DFT results

amorphous CoHfTa (atomic ratio Co:Hf:Ta = 81:10:9)
functional: r²SCAN
remark: a learned potential made the glass; some cells are partly ordered
harmonic heat capacity (100 K): 0.181 J/(g K)
harmonic heat capacity (150 K): 0.235 J/(g K)
harmonic heat capacity (200 K): 0.261 J/(g K)
harmonic heat capacity (250 K): 0.276 J/(g K)
harmonic heat capacity (300 K): 0.284 J/(g K)
harmonic heat capacity (400 K): 0.293 J/(g K)